Calculated properties

When Mg3Cu4Al (P4/mmm) is calculated with r2SCAN+D3(BJ)-ATM+SOC, the unit cell volume (Z = 1) is 114.4 Å³.

We ran r2SCAN+rVV10 on BiTa₂S₇ (P2₁/m) and found that its unit cell volume is 444.6 Å³ and its number of atoms in the cell is 20.

We ran DFT (PBEsol) on Y₂PtTe (R3m) and found that its unit cell volume (hexagonal axes) is 316.6 Å³, its number of formula units Z is 3 and its volume per atom is 26.38 Å³.

When ZrTi₂Pt₄Si₄ (Imm2) is calculated with DFT (PBEsol), the unit cell volume is 338.5 Å³ and the number of formula units Z is 2.